[DFT-r2SCAN] body-centered cubic V, at p = 8 GPa: electrons' mean free path at 300 K = 1.510 nm
[DFT-PBEsol] Mo (Im-3m), at 10 GPa: electrons' mean free path at 300 K = 13.58 nm
[DFT-r2SCAN] BaLi (Pm-3m): electrons' mean free path at 300 K = 4.806 nm